First-principles data

When Ag3 Ce1 F7 (space group No. 8) is calculated with DFT-r2SCAN, the unit cell volume (22 atoms) is 356.4 Å³.

When In3 Se4 (space group No. 1) is calculated with r2SCAN+rVV10, the cell volume (Z = 2) is 378.6 Å³.

We ran DFT-PBEsol on Nb1 Rh4 Ti1 (space group No. 216) and found that its unit cell volume is 362.1 Å³ and its number of formula units Z is 4.

When As1 I1 Zn2 (space group No. 33) is calculated with r2SCAN+rVV10, the unit cell volume is 429.3 Å³, the number of atoms in the cell is 16 and the volume per atom is 26.83 Å³.

We ran DFT-r2SCAN on Al2 Ga1 In2 Sb5 (space group No. 8) and found that its cell volume is 630.9 Å³, its number of formula units Z is 2 and its volume per atom is 31.55 Å³.

When Eu1 K2 Se5 Si1 (space group No. 14) is calculated with B3LYP, the conventional cell volume (36 atoms) is 1140 Å³.

When molybdenum monophosphide (space group No. 194) is calculated with MACE-MPA-0 (machine-learned potential), the cell volume V is 56.76 Å³ and the number of atoms in the cell is 4.

When AuCu3-type YIn$_3$ (space group No. 221) is calculated with PET-OMAD-S (machine-learned potential), the volume of the conventional unit cell (4 atoms) is 95.01 Å³.

When Co1 Ti5 (space group No. 123) is calculated with DFT-PBEsol, the cell volume is 91.39 Å³, the number of atoms in the cell is 6 and the volume per atom is 15.23 Å³.

When La1 Pt1 Sb1 (space group No. 216) is calculated with r2SCANh, the volume of the unit cell is 317.9 Å³ and the number of atoms in the cell is 12.

When ilmenite-type cobalt titanium trioxide is calculated with PBE0, the volume of the unit cell (hexagonal axes) is 307.8 Å³, the number of atoms in the cell is 30 and the volume per atom is 10.26 Å³.

When Tl2RhIrS4 (space group R-3m) is calculated with r2SCAN+rVV10, the unit cell volume (hexagonal axes, 24 atoms) is 481.4 Å³ and the volume per atom is 20.06 Å³.

We ran PET-MAD-S 1.6 (machine-learned potential) on HgPb2SnS4 (space group Cmmm) and found that its unit-cell volume (Z = 2) is 399.4 Å³.

When L12 TaCo$_3$ (space group No. 221) is calculated with HISS+SOC, the volume of the conventional unit cell (Z = 1) is 45.48 Å³.

When diberyllium carbide (space group No. 225) is calculated with DFT-r2SCAN, the unit cell volume is 80.64 Å³ and the number of atoms in the cell is 12.

When Ba2NiWO6 (space group Fm-3m) is calculated with DFT-r2SCAN, the unit cell volume is 526.4 Å³, the number of formula units Z is 4 and the volume per atom is 13.16 Å³.

When Al2 Ga1 In1 P4 (space group No. 6) is calculated with DFT (LDA), the unit-cell volume (8 atoms) is 168.8 Å³.

We ran DFT-r2SCAN on Ni1 Sn2 (space group No. 64) and found that its conventional cell volume is 467.3 Å³, its number of atoms in the cell is 24 and its volume per atom is 19.47 Å³.

When NiGaSn2O6 (space group R3) is calculated with PET-OMat-S (machine-learned potential), the unit cell volume (hexagonal axes, Z = 3) is 355.9 Å³ and the volume per atom is 11.86 Å³.

We ran DFT-PBEsol on Au1 Pt3 (space group No. 221) and found that its unit cell volume (Z = 1) is 61.89 Å³.

We ran DFT-r2SCAN on Ni2BeH (space group I-4m2) and found that its unit-cell volume is 61.92 Å³ and its number of formula units Z is 2.

When As1 Mn3 Rh4 (space group No. 166) is calculated with r2SCAN+rVV10, the cell volume (hexagonal axes, 24 atoms) is 331.7 Å³.

We ran DFT-r2SCAN on La4WAs2Te (space group P2/m) and found that its cell volume V (8 atoms) is 244.2 Å³ and its volume per atom is 30.53 Å³.

We ran DFT-PBE on Ag6 Mg1 Zn1 (space group No. 123) and found that its cell volume is 140.0 Å³ and its number of formula units Z is 1.